Simulation summary

DFT (r2SCAN) run on KSr3GeCl3 (Pm-3m) finished: optical dielectric constant calculated with r2SCAN = 10.53